Computed values

MgSnP2 (I-42d), interstitial H, in the growth that favours it most; r²SCAN with HSE06 band edges; formation energy (E_F = E_g/2) 1.41 eV
CeP2Pt4 (No. 62); r2SCAN; size of the spin moment per cerium atom with spin-orbit interaction included 0.84 μB
AlGa2Te3 (No. 12); HSE06 + SOC; Seebeck coefficient S (undoped, DOS scattering, 900 K) 224 uV/K
F6INa (No. 148); PBEsol; lowest optical phonon frequency at Γ (imaginary shown as negative) -86.91 cm-1; ε_∞ (isotropic average) 2.460; zero-frequency electronic refractive index (directional average) 1.569; birefringence (n_e − n_o) 0.040
BaGdLiS3 (No. 63); r2SCAN; ΔE_hull 0.0 meV/atom; cohesive energy (E_coh) 4.98 eV atom⁻¹; theoretical density 4.56 g cm⁻³
Au2Ba5Rh (No. 15); r2SCAN; Ba 5d projected DOS at the Fermi level (states/eV per Ba atom) 0.74; Rh 4d projected DOS at the Fermi level (states/eV per Rh atom) 0.15; Au 5d projected DOS at the Fermi level (states/eV per Au atom) 0.029
Al4As3N (No. 38); r2SCAN; cell volume per atom 19.2 Å³/atom
As4HgIn4Se (No. 160), H_i; HSE06; (1+/0) charge transition level above the VBM 0.30 eV; (1+/0) charge transition level below the CBM 0.00 eV
Ga2Ge2O7 (No. 12), (010)-oriented surface, film thickness 12.8 Å; HSE12; calculated energy band gap 5.05 eV
La2PtRh4Sn3 (No. 115); r2SCAN; product of resistivity and electron mean free path along the least favourable axis 38.6 ×10⁻¹⁶ Ω m²
HgK2P2Rb2 (No. 166); r²SCAN + SOC; magnitude of the valence-band spin splitting 0.00 meV; spin-splitting coefficient α_VB 0.00 eV Å; conduction band spin-splitting energy 0.00 meV; conduction-band spin-splitting coefficient α 0.00 eV Å
IrNbRhZn (No. 119); r2SCAN; niobium 4d occupation number per atom 4.2; centroid of the occupied Nb 4d PDOS (E_F = 0) -3.39 eV; rhodium 4d occupation number per atom 8.4; centroid of the occupied Rh 4d PDOS (E_F = 0) -2.99 eV; iridium 5d occupation number per atom 8.1; centroid of the occupied Ir 5d PDOS (E_F = 0) -3.23 eV
Cs2NiF6 (Fm-3m); HSE06; calculated minimum vertical gap between the valence and conduction bands 4.73 eV
YPS4 (P21/c); r²SCAN+rVV10 shifted to the HSE06 gap; direct absorption edge (α = 1 μm⁻¹) 3.53 eV; calculated energy difference ΔE (absorption onset minus band gap) 0.37 eV; direct absorption edge (α = 10 μm⁻¹) 4.16 eV; direct absorption coefficient at 589 nm 0.00 per μm; ideal PCE at 0.5 μm absorber thickness (direct transitions only) 1.5 %
LaMgNO (No. 29), (100)-oriented surface, film thickness 5.7 Å; r²SCAN+D3(BJ)-ATM; CBM depth below vacuum 1.49 eV
LaBTeO5 (Pbca); r2SCAN; ΔE_hull 0.0 meV/atom; cohesive energy (E_coh) 5.85 eV atom⁻¹; theoretical density 5.41 g cm⁻³; DFT+SOC formation energy -2.514 eV atom⁻¹